{"formula": "FeLi3Nb3Os2Sn3", "sg": "Imm2", "xc": "PBEsol", "unit cell volume [Å³]": 362.6, "number of atoms in the cell": 24, "volume per atom [Å³]": 15.11}
{"formula": "CoCu2O3", "sg": "Pmmn", "xc": "r2SCAN+U+rVV10", "unit cell volume [Å³]": 119.4, "number of atoms in the cell": 12}
{"formula": "CoNiSi4", "sg": "P4/mmm", "xc": "PET-OMat-S (machine-learned potential)", "unit cell volume [Å³]": 77.66, "number of formula units Z": 1, "volume per atom [Å³]": 12.94}
{"formula": "AgCd2AlO4", "sg": "I-42m", "xc": "r2SCAN", "unit cell volume (16 atoms) [Å³]": 229.1}
{"formula": "LiPd4Al3", "sg": "Im-3m", "xc": "r2SCAN", "unit cell volume [Å³]": 221.8, "number of atoms in the cell": 16}
{"formula": "stishovite (SiO2)", "sg": "P42/mnm", "xc": "r2SCAN", "unit cell volume [Å³]": 46.78, "number of formula units Z": 2, "volume per atom [Å³]": 7.796}
{"formula": "YbPdTl", "sg": "P-62m", "xc": "r2SCAN", "unit cell volume [Å³]": 201.2, "number of formula units Z": 3, "volume per atom [Å³]": 22.35}
{"formula": "GaNiPdSc", "sg": "F-43m", "xc": "MS-B86bl", "unit cell volume (Z = 4) [Å³]": 238.0}
{"formula": "W4Se5S3", "sg": "Cm", "xc": "GFN1-xTB (tight binding)", "unit cell volume [Å³]": 434.5, "number of formula units Z": 2}
{"formula": "Ba2FeO6Sn", "sg": "P4/mmm", "xc": "PET-OMat-S (machine-learned potential)", "unit cell volume [Å³]": 139.7, "number of atoms in the cell": 10}
{"formula": "CdZn3Te3Se", "sg": "Pmm2", "xc": "Stillinger-Weber (force field)", "unit cell volume [Å³]": 225.4, "number of formula units Z": 1, "volume per atom [Å³]": 28.17}
{"formula": "MoN2V", "sg": "Pmm2", "xc": "PBEsol", "unit cell volume [Å³]": 36.69, "number of formula units Z": 1, "volume per atom [Å³]": 9.172}
{"formula": "Ga3LaZn", "sg": "P21/m", "xc": "PET-OMat-S (machine-learned potential)", "unit cell volume (Z = 2) [Å³]": 204.2}
{"formula": "Cs2NaLi2Br5", "sg": "P-1", "xc": "PBEsol", "unit cell volume [Å³]": 660.1, "number of atoms in the cell": 20, "volume per atom [Å³]": 33.00}
{"formula": "P2PtTi3", "sg": "Imm2", "xc": "r2SCAN+rVV10", "unit cell volume (Z = 6) [Å³]": 518.4}
{"formula": "CeCs2La2S6", "sg": "C2/m", "xc": "r2SCAN+rVV10", "unit cell volume [Å³]": 750.0, "number of formula units Z": 2}
{"formula": "AlBV", "sg": "Cmcm", "xc": "r2SCAN", "unit cell volume [Å³]": 130.0, "number of formula units Z": 4}
{"formula": "ZrPtAl", "sg": "P-62m", "xc": "r2SCAN", "remark": "doubtful: it relaxed to a cell whose proportions differ from the given one's by over 8%", "unit cell volume (Z = 3) [Å³]": 159.6}
{"formula": "Ba2Mn2Sb3Bi", "sg": "Immm", "xc": "PET-OMat-S (machine-learned potential)", "unit cell volume [Å³]": 502.3, "number of formula units Z": 2}
{"formula": "IrRu", "sg": "C2/m", "xc": "PBEsol", "unit cell volume [Å³]": 109.5, "number of atoms in the cell": 8}
{"formula": "PtSn2Te8Zr", "sg": "C2/m", "xc": "PET-OMAD-S (machine-learned potential)", "unit cell volume (24 atoms) [Å³]": 716.2}
{"formula": "FeS (iron(II) sulfide)", "sg": "P63/mmc", "xc": "PET-OMat-S (machine-learned potential)", "unit cell volume [Å³]": 48.87, "number of atoms in the cell": 4, "volume per atom [Å³]": 12.22}
{"formula": "PtSr3Zn2", "sg": "Pnma", "xc": "r2SCAN", "unit cell volume (Z = 4) [Å³]": 733.9}
{"formula": "GaIr6Sc5", "sg": "Immm", "xc": "r2SCAN", "unit cell volume (Z = 2) [Å³]": 385.0, "volume per atom [Å³]": 16.04}
{"formula": "HfNb3O8", "sg": "Imm2", "xc": "r2SCAN+rVV10", "unit cell volume (48 atoms) [Å³]": 574.0}
{"formula": "TaB3", "sg": "C2/m", "xc": "LDA", "unit cell volume [Å³]": 152.3, "number of atoms in the cell": 16}
{"formula": "ordered Zr0.25Ti0.75Si2", "sg": "Pmm2", "xc": "PBEsol", "unit cell volume (12 atoms) [Å³]": 174.2}
{"formula": "ordered Mn2Ga0.5Al2.5", "sg": "P4/mmm", "xc": "r2SCAN", "unit cell volume [Å³]": 142.1, "number of atoms in the cell": 10}
{"formula": "MoWN2", "sg": "Pmm2", "xc": "LDA", "unit cell volume [Å³]": 39.33, "number of formula units Z": 1}
{"formula": "InNi", "sg": "P63/mmc", "xc": "MACE-MPA-0 (machine-learned potential)", "unit cell volume (Z = 2) [Å³]": 72.36}
{"formula": "Cs6GaSb3", "sg": "P21/m", "xc": "HSE06", "unit cell volume (Z = 2) [Å³]": 916.8, "volume per atom [Å³]": 45.84}
{"formula": "VW", "sg": "Cmmm", "xc": "PBEsol", "unit cell volume [Å³]": 57.35, "number of atoms in the cell": 4, "volume per atom [Å³]": 14.34}